formula	space group	functional	result
trigonal Sn$_3$Sc$_2$N$_4$	No. 164	r2SCAN+rVV10	unit cell volume (9 atoms) 140.9 Å³
orthorhombic Ni$_3$Ru	No. 59	SevenNet-l3i5 (machine-learned potential)	unit cell volume 92.26 Å³; number of formula units Z 2
tetragonal CuSrSeF	No. 129	LDA	unit cell volume (Z = 2) 135.1 Å³
monoclinic WMoNb$_2$S$_4$Se$_4$	No. 6	GFN1-xTB (tight binding)	unit cell volume 209.6 Å³; number of atoms in the cell 12
rhombohedral RbGdO$_2$	No. 166	SevenNet-0 (machine-learned potential)	unit cell volume (hexagonal axes, Z = 3) 245.4 Å³
hexagonal Ga$_3$IrSc$_8$	No. 186	r²SCAN	unit cell volume 492.0 Å³; number of atoms in the cell 24
tetragonal W$_2$Ti	No. 139	PBEsol	unit cell volume 93.68 Å³; number of atoms in the cell 6
VPtAl	F-43m	HSE06	unit cell volume (Z = 4) 198.5 Å³
orthorhombic BiIn$_2$WO$_8$	No. 65	r²SCAN	unit cell volume (24 atoms) 311.9 Å³; volume per atom 13.00 Å³
tetragonal AgPd$_2$Rh	No. 123	r²SCAN	unit cell volume 61.12 Å³; number of formula units Z 1; volume per atom 15.28 Å³
tetragonal InLa$_2$Ge$_2$	No. 127	r2SCAN+rVV10	unit cell volume (Z = 2) 261.4 Å³; volume per atom 26.14 Å³
YZnSn	P63/mmc	PBEsol	unit cell volume (12 atoms) 267.2 Å³; volume per atom 22.26 Å³
trigonal ordered Cd$_{0.5}$Zn$_{0.5}$Se	No. 156	SevenNet-0 (machine-learned potential)	unit cell volume (8 atoms) 213.6 Å³
hexagonal LaScIn$_2$O$_6$	No. 187	MACE-MPA-0 (machine-learned potential)	unit cell volume 150.9 Å³; number of formula units Z 1
CsCl-type neptunium monotelluride	-	PBEsol	unit cell volume (Z = 1) 50.42 Å³
orthorhombic SnCs$_2$Cl$_4$	No. 41	r2SCAN+rVV10	unit cell volume 1037 Å³; number of formula units Z 4